Simulation summary

[DFT (PBE)] C49-TiSi2: density ρ = 4.01 g/cc, energy above the lowest-energy combination of other phases = -50 meV/atom, cohesive energy per atom = 5.36 eV atom⁻¹, DOS at the Fermi level = 0.26 per eV per atom [measured: density = 3.85 g/cm³ (C49, X-ray)]